Computed values

V6CrFe2 (space group P-3m1); r2SCAN; total magnetic moment: 1.30 μB/formula unit
TaFe3 (space group Cmcm); r2SCAN; total magnetic moment: 5.63 μB/formula unit
VSn2O6 (space group C2/m); LDA+U; total magnetic moment: 1.00 μB/formula unit
DyAgSe2 (space group R-3m); PBEsol (remark: another spin order may be lower); total magnetic moment: 4.97 μB/formula unit
Ti8AlC4 (space group I4/m); r2SCAN; total magnetic moment: 0.00 μB/formula unit
MnWAl2 (space group P4/mmm); SCAN (remark: another spin order may be lower); total magnetic moment: 3.02 μB/formula unit
B2 ErMg; PBE (remark: 4f moments left out); total magnetic moment: 0.00 μB/formula unit
TiNb2O7 (space group Cm); r2SCAN; total magnetic moment: 0.00 μB/formula unit
Er2ZnS4 (space group Fd-3m); r2SCAN+rVV10 (remark: 4f moments left out); total magnetic moment: 0.00 μB/formula unit
YMnIr2Al (space group I-4m2); HSE06 (remark: not the ground state); total magnetic moment: 4.26 μB/formula unit
chalcopyrite LiGaTe2 (space group I-42d); r2SCAN+rVV10; total magnetic moment: 0.00 μB/formula unit
SrAg3GaSe4 (space group Pca21); r2SCAN+rVV10; total magnetic moment: 0.00 μB/formula unit